Computed values

1. orthorhombic ordered Mo0.75W0.25S2 [Imm2], +1.5% axial strain in the [100] direction: GFN1-xTB (tight binding) (remark: doubtful: it relaxed to a cell whose proportions differ from the given one's by over 8%) mh* (harmonic average over directions) 0.914 m_0, energy difference ΔE with respect to the unstrained lattice 1.804 meV atom⁻¹, tension-positive uniaxial stress 2.153 GPa
2. alpha-Pd3Nb: PBE density of states within about 0.2 eV of the Fermi energy 0.493 states/eV per atom, mean Fermi velocity ⟨vF⟩ 4.416 10⁵ m/s
3. rock-salt NaBr [Fm-3m], -0.5% biaxial strain in the (110) plane: PBEsol lowest Γ-point phonon frequency excluding acoustic modes (imaginary reported as negative) 136.3 cm^-1
4. tetragonal PaSbTe [P4/nmm], spin polarisation off: r2SCAN+rVV10 theoretical density 9.63 g/cm^3, cohesive energy per atom 4.85 eV/atom, DOS(EF) 2.027 per eV per atom
5. tetragonal MgSn3O4 [P4mm]: PBE+D3(BJ) theoretical density 5.372 g/cm^3, average distance from each atom to its closest neighbor 2.088 Å, lattice constant a 5.420 Å, c 4.676 Å, mean Mg-site bond distance (CN = 4) 2.003 Å
6. ZnBe3Te4 [I-42m]: r2SCAN ε∞ 7.14, frequency of the lowest Γ-point optical mode 84 cm^-1, highest zone-centre vibrational frequency including the LO shift 501 cm^-1, Pekar factor 1/ε∞ − 1/ε_0 0.0271
7. rock-salt MgSe [Fm-3m]: PBEsol+D3(BJ) cell volume per atom 19.9 Å³/atom
8. hexagonal BiCaLi [P-62m]: r2SCAN with spin-orbit coupling VB-edge spin splitting Δv from r2SCAN 0.000 meV, αR (VBM, r2SCAN) 0.00 eV Å, conduction-band-edge spin splitting calculated with r²SCAN 0.000 meV, Rashba parameter at the conduction band minimum (r2SCAN) 0.00 eV Å
9. monoclinic N3I [P21/m]: r2SCAN theoretical density 3.01 g/cm^3, signed distance to the hull of all other phases (positive above) 781 meV atom⁻¹, cohesive energy per atom 3.14 eV/atom
10. L12 Pt3Y [Pm-3m]: r2SCAN lowest Γ-point phonon frequency excluding acoustic modes (imaginary reported as negative) 118.3 cm^-1
11. 10^18 cm⁻³ Zn-doped CuInSe2 from growth at 450 °C, Cu share 0.5 and anion share 0.8: VASP (PBEsol) (remark: in holes, at the solubility limit) log10 of the doping limit in cm⁻³ 20.61
12. monoclinic B4P3N [Cm]: PBE (remark: doubtful: it includes the strain energy of another functional's geometry) formation energy referenced to the P63mc phases of BN and BP 353.3 meV atom⁻¹